Simulation summary

The (110) surface of Lu3Al5O12 (Ia-3d) (ending in half a plane of Al over O, from the bulk band edges) was studied in hybrid DFT (HSE06), where its E_vac − E_CBM equals 1.60 eV.